We ran DFT (r2SCAN) on Zr2O2TeS [P4mm] and found that its volume of the unit cell is 108.8 Å³ and its number of formula units Z is 1.
When CaRhCu4 [F-43m] is calculated with PET-MAD-S 1.6 (machine-learned potential), the volume of the unit cell (24 atoms) is 335.5 Å³.
When Hf5Mn6Fe4 [I41/a] is calculated with DFT (r2SCAN), the volume of the unit cell is 912.0 Å³ and the number of atoms in the cell is 60.
When ScYCs2O4 [P-3m1, no. 164] is calculated with SevenNet-l3i5 (machine-learned potential), the volume of the unit cell is 141.6 Å³ and the number of atoms in the cell is 8.
We ran DFT (PBE) on ZnCdTe2 [R3m] and found that its volume of the unit cell (hexagonal axes, 12 atoms) is 390.3 Å³ and its volume per atom is 32.53 Å³.
We ran DFT (r2SCAN) on CoLaGe3 [I4mm, no. 107] and found that its volume of the unit cell (Z = 2) is 185.7 Å³ and its volume per atom is 18.57 Å³.
When VAs2 [Immm, no. 71] is calculated with r2SCAN+rVV10, the volume of the unit cell (12 atoms) is 193.6 Å³.
When Zn3Se2Te [P31m, no. 157] is calculated with DFT (PBEsol), the volume of the unit cell is 290.4 Å³ and the number of formula units Z is 2.
We ran DFT (PBE) on Cs2Au2Br3Cl3 [Fmm2] and found that its volume of the unit cell is 1408 Å³ and its number of formula units Z is 4.
We ran DFT (r2SCAN) on InAgTm2 [P4/mmm, no. 123] and found that its volume of the unit cell (Z = 1) is 95.72 Å³.
We ran DFT (r2SCAN) on V12Au3Si [Pmmm] and found that its volume of the unit cell (16 atoms) is 225.1 Å³ and its volume per atom is 14.07 Å³.
When SnSi3 [P3m1] is calculated with DFT (LDA), the volume of the unit cell (4 atoms) is 90.23 Å³.
We ran DFT (r2SCAN) on OsTeS [P2_13, no. 198] and found that its volume of the unit cell (12 atoms) is 222.1 Å³.
We ran DFT (r2SCAN) on Cd2MgS3 [Cmc2_1, no. 36] and found that its volume of the unit cell is 586.3 Å³ and its number of atoms in the cell is 24.
We ran r2SCAN+rVV10 on SbB3N4 [Cm] and found that its volume of the unit cell is 187.5 Å³, its number of formula units Z is 2 and its volume per atom is 11.72 Å³.
When In2Ga3P4As [Cm] is calculated with MACE-MPA-0 (machine-learned potential), the volume of the unit cell (20 atoms) is 472.8 Å³ and the volume per atom is 23.64 Å³.
We ran PET-OMat-S (machine-learned potential) on YTi2Ir2 [Fmmm] and found that its volume of the unit cell (20 atoms) is 387.8 Å³.
When AlIn2PdPt2Ti3 [Amm2, no. 38] is calculated with DFT (PBEsol), the volume of the unit cell (18 atoms) is 298.1 Å³.
We ran r2SCAN+rVV10 on La2MgTiO6 [P21/c] and found that its volume of the unit cell (20 atoms) is 241.8 Å³.
We ran PET-OMAD-S (machine-learned potential) on AlKSeS [C2, no. 5] and found that its volume of the unit cell (16 atoms) is 442.9 Å³ and its volume per atom is 27.68 Å³.
When InAuPd5Sb [Amm2, no. 38] is calculated with MACE-MPA-0 (machine-learned potential), the volume of the unit cell is 272.6 Å³ and the number of atoms in the cell is 16.
When SrMg3Cd2 [P6/mmm] is calculated with DFT (r2SCAN), the volume of the unit cell is 157.1 Å³ and the number of atoms in the cell is 6.
We ran PBE+D3(BJ) on WSSe [R3m, no. 160] and found that its volume of the unit cell (hexagonal axes) is 167.2 Å³, its number of atoms in the cell is 9 and its volume per atom is 18.58 Å³.
When K2S [Fm-3m, no. 225] is calculated with PET-OMat-S (machine-learned potential), the volume of the unit cell is 416.8 Å³, the number of formula units Z is 4 and the volume per atom is 34.74 Å³.